Calculated properties

We ran DFT (r2SCAN) on GaCu2Y [P63/mmc, #194] and found that its number of 4p electrons per gallium atom in filled states is 2.8 and its Ga 4p-band center vs. EF (occupied states) is -2.73 eV.
When C18H12 [C2/c] is calculated with r2SCAN+rVV10, the number of 2p electrons per carbon atom in filled states is 3.1, the band center ε_2p − E_VBM of occupied C states is -5.57 eV, the number of 1s electrons per hydrogen atom in filled states is 0.7 and the band center ε_1s − E_VBM of occupied H states is -6.16 eV.
We ran r2SCAN+rVV10 on HfAg3TlS4 [P-43m, #215] and found that its number of 6s electrons per thallium atom in filled states is 1.9, its band center ε_6s − E_VBM of occupied Tl states is -4.08 eV, its number of 6p electrons per thallium atom in filled states is 0.9, its number of 4d electrons per silver atom in filled states is 9.8, its band center ε_4d − E_VBM of occupied Ag states is -3.26 eV and its number of 5d electrons per hafnium atom in filled states is 3.0.
We ran DFT (r2SCAN) on MnTiZr [Imma, #74] and found that its number of 4d electrons per zirconium atom in filled states is 3.1, its Zr 4d-band center vs. EF (occupied states) is -1.32 eV, its number of 3d electrons per titanium atom in filled states is 3.0, its Ti 3d-band center vs. EF (occupied states) is -1.22 eV, its number of 3d electrons per manganese atom in filled states is 5.6 and its Mn 3d-band center vs. EF (occupied states) is -2.49 eV.